DFT results

With GGA-PBEsol, we obtain for trigonal Ga₈Bi₄As₃Sb (P3m1) a volume of the conventional unit cell (16 atoms) of 444.8 Å³.
With r²SCAN, we obtain for NbAlB4 (P6/mmm) a cell volume (Z = 1) of 53.10 Å³ and a volume per atom of 8.850 Å³.
Calculations on orthorhombic tantalum selenide Ta₂Se₅ (Pmmn) with r2SCAN+rVV10 yield a volume of the unit cell (Z = 2) of 445.0 Å³ and a volume per atom of 31.78 Å³.
Calculations on orthorhombic intermetallic WRu₂Ni₂ (Fmm2) with optB88-vdW yield a volume of the conventional unit cell of 264.0 Å³, a number of formula units Z of 4 and a volume per atom of 13.20 Å³.
With r²SCAN, we obtain for PtPd6Cu (P4/mmm) a volume of the conventional unit cell of 116.9 Å³, a number of formula units Z of 1 and a volume per atom of 14.62 Å³.
Calculations on sulvanite-type Cu3TaS4 (P-43m) with LDA yield a unit cell volume of 154.3 Å³ and a number of formula units Z of 1.
With LAK, we obtain for cubic RaCaScBiO₆ (F4̄3m) a unit cell volume of 594.5 Å³ and a number of atoms in the cell of 40.
With MS2, we obtain for cubic intermetallic LiRuIn₂ (Fm3̄m) a unit-cell volume of 265.6 Å³ and a number of atoms in the cell of 16.
Calculations on trigonal cesium copper oxide CsCu₃O₂ (P3̄m1) with HSE yield a volume of the conventional unit cell of 135.3 Å³, a number of atoms in the cell of 6 and a volume per atom of 22.55 Å³.
With MACE-MPA-0 (machine-learned potential), we obtain for AuPdCo6In4 (P3m1) a unit cell volume (12 atoms) of 181.4 Å³.
With HSE, we obtain for tetragonal sodium manganese phosphide NaMnP (P4/nmm) a unit-cell volume of 117.5 Å³ and a number of formula units Z of 2.
With r2SCAN+rVV10, we obtain for rhombohedral SiAsH (R3̄) a cell volume V (hexagonal axes, Z = 18) of 947.7 Å³.
With r²SCAN, we obtain for hexagonal tantalum platinum silicide TaPtSi (P6₃mc) a cell volume (Z = 2) of 92.34 Å³.
With r2SCAN+rVV10, we obtain for triclinic Ga₂Al₄As₆H (P1) a conventional cell volume (13 atoms) of 284.1 Å³.
Calculations on orthorhombic barium chromium aluminum germanide Ba₇Cr₂Al₂Ge₉ (Fmm2) with GGA-PBE yield a unit cell volume of 2359 Å³ and a number of formula units Z of 4.
With r2SCAN+rVV10, we obtain for K3AuI6 (P21/c) a volume of the conventional unit cell (20 atoms) of 806.6 Å³.
Calculations on hexagonal lutetium vanadium nitride LuVN₂ (P6₃/mmc) with GGA-PBEsol yield a volume of the conventional unit cell of 82.76 Å³ and a number of atoms in the cell of 8.
With r²SCAN, we obtain for trigonal Cs₃(CN)₂Cl (P3̄m1) a unit cell volume (Z = 1) of 225.5 Å³.
With PET-OMat-S (machine-learned potential), we obtain for monoclinic intermetallic CaCd₂GaAl (C2) a cell volume V (10 atoms) of 231.1 Å³ and a volume per atom of 23.11 Å³.
With RPBE, we obtain for bcc gold a conventional cell volume of 37.07 Å³ and a number of atoms in the cell of 2.
With PET-MAD-S 1.6 (machine-learned potential), we obtain for cubic intermetallic TiMo (Pm3̄m) a unit cell volume (Z = 1) of 31.68 Å³.
Calculations on triclinic titanium tungsten oxide TiW₂O₇ (P1̄) with HSE06+D3 yield a volume of the conventional unit cell (Z = 4) of 435.6 Å³.
With GGA-PBE, we obtain for rhombohedral intermetallic TlPb (R3̄m) a conventional cell volume (hexagonal axes) of 189.1 Å³, a number of atoms in the cell of 6 and a volume per atom of 31.51 Å³.
With r2SCAN+rVV10, we obtain for trigonal cesium chromium vanadium chloride CsCrVCl₆ (P3m1) a unit-cell volume of 257.3 Å³ and a number of formula units Z of 1.